Calculated properties

At the optB86b-vdW level, the palladium selenide PdSe2 (Pbca) shows a cell volume V of 241.1 Å³ and a number of formula units Z of 4.
According to HSE06, intermetallic SrMg (Pm-3m) has a cell volume V (2 atoms) of 74.90 Å³.
According to PBEsol, K2HgO2 (I4/mmm) has a cell volume V (10 atoms) of 211.3 Å³.
At the r²SCAN+rVV10 level, PuBr3-type DyCl3 shows a cell volume V (16 atoms) of 375.4 Å³.
According to r2SCAN, SrLa2YRu (P4/mmm) has a cell volume V of 179.7 Å³ and a number of formula units Z of 1.
According to r2SCAN, CaAgAuSn (F-43m) has a cell volume V of 343.0 Å³ and a number of formula units Z of 4.
According to r²SCAN+D4, Bi3LuO4Cl4 (Amm2) has a cell volume V (24 atoms) of 441.4 Å³.
According to r2SCAN, the lead tin oxide PbSnO4 (Cmmm) has a cell volume V of 156.7 Å³ and a number of formula units Z of 2.
According to r2SCAN, IrAu3Zn6 (P21/m) has a cell volume V of 300.4 Å³ and a number of formula units Z of 2.
According to PBEsol, cubic CaF2 has a cell volume V (12 atoms) of 159.3 Å³ and a volume per atom of 13.27 Å³.
At the r2SCAN level, the scandium aluminum nitride Sc3AlN4 (Pm-3m) shows a cell volume V of 85.87 Å³ and a number of atoms in the cell of 8.
According to MACE-MPA-0 (machine-learned potential), intermetallic Ni2CuSn (Ama2) has a cell volume V of 213.7 Å³ and a number of formula units Z of 4.
According to PBEsol, the yttrium scandium indium nitride YScInN3 (I4mm) has a cell volume V of 153.3 Å³, a number of atoms in the cell of 12 and a volume per atom of 12.78 Å³.
According to r2SCAN, Sc2Ru4Ga3 (C2/m) has a cell volume V of 272.2 Å³ and a number of atoms in the cell of 18.
According to r2SCAN, Na2SrO4 (I-42d) has a cell volume V of 421.1 Å³ and a number of formula units Z of 4.
At the r2SCAN level, MgZn3S2Te2 (Pmm2) shows a cell volume V of 197.7 Å³, a number of formula units Z of 1 and a volume per atom of 24.71 Å³.
At the r2SCAN level, CdTaBF10 (P2_1/c) shows a cell volume V (52 atoms) of 683.8 Å³.
At the r²SCAN+rVV10 level, PbO2H2 (Pmn2_1) shows a cell volume V of 121.1 Å³, a number of atoms in the cell of 10 and a volume per atom of 12.11 Å³.
According to HISS, SrRh2S6 (P-31m) has a cell volume V of 176.9 Å³ and a number of formula units Z of 1.
At the r2SCAN level, D022 VAl3 (I4/mmm) shows a cell volume V of 115.5 Å³ and a number of formula units Z of 2.
At the vdW-DF-cx level, the hafnium titanium selenide Hf2TiSe6 (P-3m1) shows a cell volume V of 208.8 Å³ and a number of atoms in the cell of 9.
At the LDA level, GeCl2 (P2_12_12_1) shows a cell volume V (12 atoms) of 289.9 Å³ and a volume per atom of 24.16 Å³.
At the PBEsol level, yavapaiite-type SnBaP2O8 shows a cell volume V of 338.9 Å³, a number of formula units Z of 2 and a volume per atom of 14.12 Å³.
According to PBEsol, intermetallic SrCu2Ga (R-3m) has a cell volume V (hexagonal axes) of 245.8 Å³ and a number of formula units Z of 3.
At the HSE06 level, intermetallic Ti3Al (Pm-3n) shows a cell volume V of 133.1 Å³, a number of formula units Z of 2 and a volume per atom of 16.64 Å³.
According to LDA, the sodium titanium chloride Na2TiCl6 (P-3m1) has a cell volume V (9 atoms) of 197.8 Å³ and a volume per atom of 21.98 Å³.
At the r2SCAN level, the lanthanum nickel silicide La3Ni2Si3 (Cmcm) shows a cell volume V of 701.1 Å³, a number of atoms in the cell of 32 and a volume per atom of 21.91 Å³.
According to HSE06, intermetallic YAgCd (C2/m) (remark: doubtful: it relaxed to a cell whose proportions differ from the given one's by over 8%) has a cell volume V (12 atoms) of 281.5 Å³.
According to PET-OMAD-S (machine-learned potential), Na3AsS4 (Pmn2_1) has a cell volume V (Z = 2) of 431.9 Å³.
According to r2SCAN, the molybdenum technetium silicide MoTc2Si (Fm-3m) has a cell volume V (16 atoms) of 222.6 Å³.
At the r²SCAN+rVV10+SOC level, BiLaNa2TeS3 (Pm) shows a cell volume V (8 atoms) of 212.0 Å³ and a volume per atom of 26.50 Å³.
At the PBEsol level, PmAg5Zn (P42/mmc) shows a cell volume V of 258.7 Å³, a number of atoms in the cell of 14 and a volume per atom of 18.48 Å³.